Computed values

PtRbCsGe [P21/m, monoclinic] by r2SCAN+rVV10 -> unit cell volume 293.1 Å³, number of formula units Z 2, volume per atom 36.64 Å³
Ru2Sc [Fd-3m, cubic] by r²SCAN -> unit cell volume 387.4 Å³, number of atoms in the cell 24
GaSc6Si [P-6m2, hexagonal] by PBEsol -> unit cell volume (Z = 1) 157.6 Å³
CdHgSTe [P3m1, trigonal] by Stillinger-Weber (force field) -> unit cell volume 116.0 Å³, number of formula units Z 1, volume per atom 28.99 Å³
PbCdSi [P63/mmc, hexagonal] by PBEsol -> unit cell volume (Z = 2) 136.1 Å³
GaMg2Ag2Y2 [Cm, monoclinic] by HSE06 -> unit cell volume (14 atoms) 310.9 Å³
gibbsite (aluminum hydroxide) by r2SCAN+rVV10 -> unit cell volume (Z = 8) 399.8 Å³
lithium hydride (LiH) [Fm-3m, cubic] by PBE -> unit cell volume (8 atoms) 63.89 Å³
Rh2Ge [P63/mmc, hexagonal] by r²SCAN -> unit cell volume (Z = 2) 83.64 Å³
nickel dioxide (NiO2) [I4/m, tetragonal] by LDA -> unit cell volume (24 atoms) 241.1 Å³
AlTiAs [Fdd2, orthorhombic] by PBE -> unit cell volume 383.8 Å³, number of atoms in the cell 24, volume per atom 15.99 Å³
AuK4RbSb2 [R-3m, rhombohedral] by SevenNet-0+D3(BJ) (machine-learned potential) -> unit cell volume (hexagonal axes) 865.3 Å³, number of atoms in the cell 24, volume per atom 36.06 Å³